[r²SCAN] In1 Ni2 Sm2 (Cmmm): unscreened free-carrier plasma energy ħω_p = 4.13 eV, minimum unscreened ħω_p over polarizations = 2.67 eV, energy of the lowest plasmon mode = 12.31 eV, Q_LSP (−ε′/ε″) at 633 nm = 0.24, absorptance averaged over the solar spectrum in the opaque limit = 40 %, daylight transmittance of a 10 nm film = 27 %
[r²SCAN] BaAgAu2In (I-4m2): avg. Im ε_inter for λ from 800 to 2500 nm = 36
[HSE] S1 Zn1 (P6_3mc), P = 5 GPa: calculated band gap = 3.6 eV [expt.: S1 Zn1 (phase not stated) at ambient pressure: band gap 3.68 eV (bulk, approximate value)]
[r²SCAN] Ta2VRh (Ama2): worst-axis ρ_0λ = 17.2 ×10⁻¹⁶ Ω m²